First-principles data

r²SCAN predicts that V6ZnSn (space group P4/mmm) has a unit cell volume (8 atoms) of 118.2 Å³.
r2SCAN+rVV10 predicts that LuN (space group Fm-3m) has a volume of the conventional unit cell (Z = 4) of 104.8 Å³ and a volume per atom of 13.10 Å³.